First-principles data

Crystal; Symmetry; Case; Functional; Remark; Refractive index; Birefringence; experiment
alpha-germanium monosulfide; -; -; r2SCAN+D3; "D3 may have made this false; of the electrons alone, at long wavelengths"; 3.16; 0.105; refractive index 3.267 (at 589 nm)
BaCuB2O5; C2; on the r2SCAN+D3 structure; HSE06 hybrid DFT; on the structure from r²SCAN+D3, of the electrons alone, at long wavelengths; 1.72; 0.179; -